Calculated properties

Compound & Space group & Method & Remark & Result \\
\hline
Tl2CrVCl6 & C2/m & r²SCAN & - & unit cell volume (Z = 2) 511.4 Å³; volume per atom 25.57 Å³ \\
cubic perovskite potassium manganese trifluoride & - & r2SCAN+D4 & - & unit cell volume 73.00 Å³; number of atoms in the cell 5 \\
mercury indium telluride (HgIn4Te3) & Pmn2_1, orthorhombic & r2SCAN+rVV10 & - & unit cell volume 596.5 Å³; number of atoms in the cell 16 \\
Mg2NbPd3 & P4/mmm & r2SCAN-L & - & unit cell volume 95.62 Å³; number of formula units Z 1 \\
Ba3PdV4(PO4)8 & C2/m, monoclinic & r2SCAN+U & - & unit cell volume (Z = 2) 1249 Å³ \\
HgP2 & Pna21 & PBEsol & - & unit cell volume (12 atoms) 270.6 Å³; volume per atom 22.55 Å³ \\
ordered Zr0.5Ti0.5O2 & Pmmm, orthorhombic & r²SCAN & - & unit cell volume (12 atoms) 140.7 Å³ \\
rock-salt SnTe & Fm-3m & PBE & - & unit cell volume 263.3 Å³; number of atoms in the cell 8 \\
AlGa4PAs4 & R3m, rhombohedral & PBEsol & - & unit cell volume (hexagonal axes) 665.9 Å³; number of atoms in the cell 30 \\
SiSn & P63mc & LDA & doubtful & unit cell volume 320.4 Å³; number of formula units Z 6; volume per atom 26.70 Å³ \\
Zr-V-Mo-Ir compound Zr4VMo5Ir2 & Amm2, orthorhombic & PET-OMAD-S (machine-learned potential) & - & unit cell volume (Z = 2) 410.0 Å³ \\
yttrium indium fluoride (YInF6) & P4/mmm, tetragonal & PBEsol & - & unit cell volume (8 atoms) 152.6 Å³; volume per atom 19.07 Å³ \\
GeSc2Te4 & I-4m2, tetragonal & r²SCAN & - & unit cell volume (Z = 2) 409.0 Å³ \\
scandium(III) telluride & Fddd, orthorhombic & PBEsol & - & unit cell volume (Z = 16) 2286 Å³; volume per atom 28.57 Å³ \\
molybdenum silicide (MoSi3) & Fddd, orthorhombic & r²SCAN & - & unit cell volume (64 atoms) 937.0 Å³ \\
Mg2V2O7 & P-1 & r²SCAN & - & unit cell volume (22 atoms) 265.3 Å³; volume per atom 12.06 Å³ \\
ThRu3B2 & P6/mmm & PBE & - & unit cell volume (6 atoms) 81.84 Å³; volume per atom 13.64 Å³ \\
silver indium niobium sulfide (Ag4InNbS6) & P3, trigonal & r²SCAN & - & unit cell volume 253.7 Å³; number of formula units Z 1; volume per atom 21.14 Å³ \\
Cr3Si-type Nb3Sb & - & PBE & - & unit cell volume (Z = 2) 150.3 Å³ \\
TaCo & Pnma & r²SCAN & - & unit cell volume (8 atoms) 113.8 Å³ \\
hafnium dioxide & P4_2/nmc, tetragonal & optB88-vdW & - & unit cell volume (Z = 2) 66.35 Å³ \\
orthorhombic zinc germanium nitride & - & PBE & - & unit cell volume (16 atoms) 187.7 Å³; volume per atom 11.73 Å³ \\
InB6P2Sb5 & R3m, rhombohedral & LDA & - & unit cell volume (hexagonal axes) 740.1 Å³; number of formula units Z 3 \\
perovskite potassium magnesium trifluoride & - & optB88-vdW & - & unit cell volume (5 atoms) 64.25 Å³; volume per atom 12.85 Å³ \\
GaAl3P2As2 & Amm2, orthorhombic & PET-OMat-S (machine-learned potential) & - & unit cell volume 354.9 Å³; number of atoms in the cell 16 \\
ordered In0.8Ga0.2As & I-4, tetragonal & PBEsol & - & unit cell volume (20 atoms) 540.7 Å³ \\
Li6BiAsO8 & P2 & SevenNet-l3i5 (machine-learned potential) & - & unit cell volume 156.1 Å³; number of atoms in the cell 16 \\
Mg3Zn3Se5Te & P3m1, trigonal & HSE06 & - & unit cell volume (Z = 1) 309.1 Å³; volume per atom 25.76 Å³ \\
tantalum arsenide & Fm-3m, cubic & optB88-vdW & - & unit cell volume 147.8 Å³; number of atoms in the cell 8 \\
zirconium rhodium germanide (ZrRh3Ge2) & P6_3/mmc, hexagonal & r²SCAN & - & unit cell volume 183.5 Å³; number of atoms in the cell 12 \\
CsCl-type lithium chloride & - & r2SCAN+D3(BJ) & - & unit cell volume (2 atoms) 33.57 Å³ \\
caesium bifluoride & I4/mcm, tetragonal & SevenNet-0 (machine-learned potential) & - & unit cell volume (16 atoms) 308.1 Å³; volume per atom 19.26 Å³ \\